Calculations on MnIr2Al3 [P4/mmm] with PBEsol+DMFT yield an electronic heat capacity coefficient γ of 42.102 mJ/(mol K²).

Calculations on Ir2Co5 [R-3m] (+1.5% biaxial strain in the (0001) plane) with PBEsol+DMFT yield an electronic heat capacity coefficient γ of 87.43 mJ/(mol K²).

With r2SCAN+U, we obtain for inverse weberite MnVF₅·2H₂O a vibrational entropy (50 K) of 20 J/(mol K), a vibrational entropy (100 K) of 69 J/(mol K), a vibrational entropy (200 K) of 168 J/(mol K), a vibrational entropy (298 K) of 248 J/(mol K), a vibrational entropy (600 K) of 419 J/(mol K) and a vibrational entropy (1000 K) of 559 J/(mol K).

Calculations on Ba₃Ag₉In₂ [Immm, no. 71] with r²SCAN yield an energy above hull of 53 meV/atom, a cohesive energy of 2.85 eV/atom, a states at Fermi level of 0.47 per eV per atom, an unenhanced Sommerfeld coefficient of 15.5 mJ/(mol K²) and a density of 7.64 g/cm³.

Calculations on Mg₄GaSn [P4/mmm, no. 123] with PBEsol yield a lowest optical phonon at the zone centre (negative if imaginary) of 91.08 cm⁻¹, a mean linear thermal expansion coefficient at 300 K of 17.71 10⁻⁶/K, a mean Grüneisen parameter at 300 K of 1.408, a heat capacity at constant pressure at 300 K of 145.98 J/(mol K) and an entropy at 298.15 K of 203.10 J/(mol K).

With PBEsol+DMFT, we obtain for CaRh₃SnGe [P6̄m2, no. 187] an electronic heat capacity coefficient γ of 6.666 mJ/(mol K²).

With r²SCAN, we obtain for VMoCr₂ [F4̄3m, no. 216] an energy above hull of 121 meV/atom, a cohesive energy of 4.26 eV/atom, a states at Fermi level of 0.91 per eV per atom, an unenhanced Sommerfeld coefficient of 8.60 mJ/(mol K²) and a density of 7.68 g/cm³.

With r2SCAN+rVV10, we obtain for Y₂SnSe₄ [C2/m, no. 12] a vibrational entropy (50 K) of 44.1 J/(mol K), a vibrational entropy (100 K) of 117.6 J/(mol K), a vibrational entropy (200 K) of 221.9 J/(mol K), a vibrational entropy (298 K) of 288.4 J/(mol K), a vibrational entropy (600 K) of 408.1 J/(mol K) and a vibrational entropy (1000 K) of 497.0 J/(mol K).

Calculations on Na6MnTe4 [P63mc] with r2SCAN+rVV10 yield an isochoric heat capacity (50 K) of 128 J/(mol K), an isochoric heat capacity (100 K) of 213 J/(mol K), an isochoric heat capacity (200 K) of 256 J/(mol K), an isochoric heat capacity (298 K) of 266 J/(mol K), an isochoric heat capacity (600 K) of 272 J/(mol K) and an isochoric heat capacity (1000 K) of 274 J/(mol K).

With r²SCAN, we obtain for TaMnGe [P6̄2m, no. 189] an energy above hull of 0.0 meV/atom, a cohesive energy of 5.36 eV/atom, a states at Fermi level of 0.40 per eV per atom, an unenhanced Sommerfeld coefficient of 2.85 mJ/(mol K²), a density of 11.4 g/cm³ and a formation energy with spin-orbit coupling of -0.336 eV/atom.

With r²SCAN, we obtain for Mn₂CoGe [P4/mmm, no. 123] an energy above hull of 43 meV/atom, a cohesive energy of 3.95 eV/atom, a states at Fermi level of 0.29 per eV per atom, an unenhanced Sommerfeld coefficient of 2.72 mJ/(mol K²) and a density of 7.52 g/cm³.

Calculations on ScCdNi4 [F-43m] with PBEsol+DMFT yield an electronic heat capacity coefficient γ of 13.560 mJ/(mol K²).

With harmonic phonons (r2SCAN, with PBEsol+U's Born charges), we obtain for K₈Ba₃PbIr₄O₁₆ [Fmm2, no. 42] a ratio of the lowest phonon gap's upper edge to its lower (1 if there is no gap) by r2SCAN of 1.03, a zero-point energy by r2SCAN of 46.4 meV per atom, a vibrational entropy at 298 K by r2SCAN of 979 J/(mol K) and a harmonic heat capacity at 298 K by r2SCAN of 682 J/(mol K).

With PET-OMAD-S (machine-learned potential), we obtain for C2GeSi7 [Imm2] a lowest optical phonon at the zone centre (negative if imaginary) of 98.50 cm⁻¹, a mean linear thermal expansion coefficient at 300 K of 2.008 10⁻⁶/K, a mean Grüneisen parameter at 300 K of 0.356, a heat capacity at constant pressure at 300 K of 188.5 J/(mol K) and an entropy at 298.15 K of 183.4 J/(mol K).

With r2SCAN+U, we obtain for Cs₂KMnF₆ [I4/mmm, no. 139] a vibrational entropy (50 K) of 50 J/(mol K), a vibrational entropy (100 K) of 129 J/(mol K), a vibrational entropy (200 K) of 251 J/(mol K), a vibrational entropy (298 K) of 337 J/(mol K), a vibrational entropy (600 K) of 502 J/(mol K) and a vibrational entropy (1000 K) of 627 J/(mol K).

With r²SCAN, we obtain for ScZnIn [Imm2, no. 44] an energy above hull of 42 meV/atom, a cohesive energy of 3.07 eV/atom, a states at Fermi level of 0.49 per eV per atom, an unenhanced Sommerfeld coefficient of 3.48 mJ/(mol K²) and a density of 6.22 g/cm³.